{"formula": "PtAsO4", "sg": "I41md", "xc": "DFT-HSE06", "calculated electronic band gap Eg with SOC included [eV]": 0.00}
{"formula": "cubic diamond (carbon)", "case": "H_i–H_i", "xc": "DFT-r2SCAN", "Eb (H_i (q = 0) + H_i (q = 0) → (H_i–H_i) (q = 0), energy cost of separating the pair) [eV]": 2.27}